DFT results

With strained cells' levels (r²SCAN, without spin-orbit coupling), we obtain for Ba2ZnS3 (Pnma) a conduction-band deformation potential of 2.3 eV. Calculations on SnGeTe2 (R3m) (temperature: 900, bands: hse06, carriers: electrons, doping: 19) with strained cells' levels (r²SCAN, without spin-orbit coupling) yield a conduction-band deformation potential of 2.8 eV. Calculations on NaInCl3 (P21) (temperature: 900, bands: hse06, carriers: electrons, doping: 19) with strained cells' levels (r²SCAN, without spin-orbit coupling) yield a conduction-band deformation potential of 1.5 eV. With strained cells' levels (r²SCAN, without spin-orbit coupling), we obtain for Ga5Sb4P (I-4) (temperature: 900, bands: hse06, carriers: electrons, doping: 19) a conduction-band deformation potential of 8.5 eV.